Crystal, Space group, Theory, Formation energy per atom [eV/atom]
Ce3O3Br2, P4/nmm, r2SCAN+rVV10, -3.13